Computed values

Task: estimate the PET-OMat-S+D3(BJ) (machine-learned potential) result for Ruddlesden–Popper Ti2Sr3O7 (I4/mmm).
Answer: unit cell volume 311.1 Å³, number of atoms in the cell 24 and volume per atom 12.96 Å³

Q: What does r2SCAN+U give for orthorhombic CoLaCaO4 (Cmmm)?
A: The unit cell volume (Z = 4) is 339.4 Å³ and the volume per atom is 12.12 Å³.

Task: estimate the r2SCAN result for trigonal Rh3As2 (P-3m1).
Answer: unit cell volume (Z = 1) 78.43 Å³

Task: estimate the r2SCAN result for Cs3OBr (Pm-3m).
Answer: unit cell volume (Z = 1) 192.8 Å³

Q: What does PET-OMAD-S (machine-learned potential) give for ScRhZnCd3 (R3m)?
A: The unit cell volume (hexagonal axes, 18 atoms) is 317.1 Å³.

Q: What does PBEsol give for orthorhombic Ti2CSi (Pmm2)?
A: The unit cell volume (Z = 1) is 53.18 Å³ and the volume per atom is 13.30 Å³.

Task: estimate the r2SCAN result for hexagonal SnRu (P63/mmc).
Answer: unit cell volume 78.31 Å³ and number of formula units Z 2

Q: What does LDA give for monoclinic CaSbO2Cl (P21/m)?
A: The unit cell volume is 181.9 Å³ and the number of formula units Z is 2.

Task: estimate the r2SCAN+rVV10+SOC result for tetragonal Sn4CGe3 (P-4m2).
Answer: unit cell volume (Z = 1) 198.9 Å³

Task: estimate the PET-OMat-S+D3(BJ) (machine-learned potential) result for rhombohedral In2TeSe (R3m).
Answer: unit cell volume (hexagonal axes) 387.5 Å³ and number of formula units Z 3

Task: estimate the r2SCAN+U result for orthorhombic Mn2BeF6 (Ccce).
Answer: unit cell volume (36 atoms) 377.3 Å³

Task: estimate the PBEsol result for cubic cobaltosic oxide (remark: not the ground state).
Answer: unit cell volume 508.5 Å³ and number of formula units Z 8

Task: estimate the r2SCAN+rVV10 result for rhombohedral PaDy3Tl3S8 (R-3m).
Answer: unit cell volume (hexagonal axes, 45 atoms) 1239 Å³ and volume per atom 27.54 Å³

Q: What does HSE06+D3(BJ) give for triclinic C16H22Se8 (P-1)?
A: The unit cell volume (Z = 1) is 575.8 Å³.

Task: estimate the r2SCAN result for tetragonal Al8Pd4Ce (I4/mmm).
Answer: unit cell volume 425.1 Å³, number of formula units Z 2 and volume per atom 16.35 Å³

Q: What does B3LYP give for monoclinic Bi7O5F11 (C2) (remark: it relaxed far from the starting structure)?
A: The unit cell volume (Z = 2) is 722.7 Å³.